Simulation summary

Calculations on the calcium iron nitride Ca₃FeN₃ (Cmcm, no. 63) with r2SCAN shifted to the HSE06 gap yield a theoretical onset above band gap of 0.30 eV, an onset of direct absorption at 10 per μm of 2.03 eV, a direct absorption at 589 nm of 4.9 per μm and an efficiency of an ideal solar cell 0.5 μm thick by direct absorption of 19.6 %.
With r2SCAN+U shifted to the HSE06 gap, we obtain for the potassium cobalt protactinium oxide K₂Co₂PaO₆ (P1, no. 1) a theoretical onset above band gap of 0.63 eV, an onset of direct absorption at 10 per μm of 3.36 eV, a direct absorption at 589 nm of 0.00 per μm and an efficiency of an ideal solar cell 0.5 μm thick by direct absorption of 4.1 %.
With r2SCAN shifted to the HSE06 gap, we obtain for the Hf-Ti-Co-Bi compound HfTiCo₂Bi₂ (Pm, no. 6) a theoretical onset above band gap of 0.57 eV, an onset of direct absorption at 10 per μm of 1.88 eV, a direct absorption at 589 nm of 68 per μm and an efficiency of an ideal solar cell 0.5 μm thick by direct absorption of 19.0 %.
With r2SCAN+rVV10 shifted to the HSE06 gap, we obtain for Ta3TeI4Cl3 (P3m1) a theoretical onset above band gap of 0.00 eV, an onset of direct absorption at 10 per μm of 1.86 eV, a direct absorption at 589 nm of 2.6 per μm and an efficiency of an ideal solar cell 0.5 μm thick by direct absorption of 28.6 %.
With r2SCAN+rVV10 shifted to the HSE06 gap, we obtain for Ge2SiSe6 (C2/c) a theoretical onset above band gap of 0.27 eV, an onset of direct absorption at 10 per μm of 2.67 eV, a direct absorption at 589 nm of 0.097 per μm and an efficiency of an ideal solar cell 0.5 μm thick by direct absorption of 15.5 %.
Calculations on the sodium manganese iron fluoride Na₂MnFeF₇ (Imma, no. 74) with r2SCAN+U shifted to the HSE06 gap yield a theoretical onset above band gap of 0.02 eV, an onset of direct absorption at 10 per μm of 2.64 eV, a direct absorption at 589 nm of 1.4 per μm and an efficiency of an ideal solar cell 0.5 μm thick by direct absorption of 18.7 %.
Calculations on the strontium lanthanum fluoride Sr₂LaF₈ (Immm, no. 71) with r2SCAN shifted to the HSE06 gap yield a theoretical onset above band gap of 0.06 eV, an onset of direct absorption at 10 per μm of 2.53 eV, a direct absorption at 589 nm of 0.00 per μm and an efficiency of an ideal solar cell 0.5 μm thick by direct absorption of 11.7 %.
With r2SCAN shifted to the HSE06 gap, we obtain for the barium strontium copper nitride BaSr₄Cu₂N₄ (P4/ncc, no. 130) a theoretical onset above band gap of 0.12 eV, an onset of direct absorption at 10 per μm of 1.16 eV, a direct absorption at 589 nm of 4.6 per μm and an efficiency of an ideal solar cell 0.5 μm thick by direct absorption of 20.4 %.
Calculations on Ca5SnTe6 (C2/m) with r2SCAN+rVV10 shifted to the HSE06 gap yield a theoretical onset above band gap of 0.58 eV, an onset of direct absorption at 10 per μm of 3.24 eV, a direct absorption at 589 nm of 0.00 per μm and an efficiency of an ideal solar cell 0.5 μm thick by direct absorption of 5.3 %.
Calculations on Y2GeBr2 (R-3m) with r2SCAN+rVV10 shifted to the HSE06 gap yield a theoretical onset above band gap of 0.48 eV, an onset of direct absorption at 10 per μm of 1.04 eV, a direct absorption at 589 nm of 32 per μm and an efficiency of an ideal solar cell 0.5 μm thick by direct absorption of 12.2 %.
Calculations on the thallium silver titanium selenide Tl₂Ag₂TiSe₄ (C222, no. 21) with r2SCAN+rVV10 shifted to the HSE06 gap yield a theoretical onset above band gap of 0.38 eV, an onset of direct absorption at 10 per μm of 2.43 eV, a direct absorption at 589 nm of 0.00 per μm and an efficiency of an ideal solar cell 0.5 μm thick by direct absorption of 13.5 %.
With r2SCAN shifted to the HSE06 gap, we obtain for the copper zinc tin sulfide Cu₂ZnSnS₄ (P4̄2c, no. 112) a theoretical onset above band gap of 0.05 eV, an onset of direct absorption at 10 per μm of 2.19 eV, a direct absorption at 589 nm of 8.7 per μm and an efficiency of an ideal solar cell 0.5 μm thick by direct absorption of 31.7 %.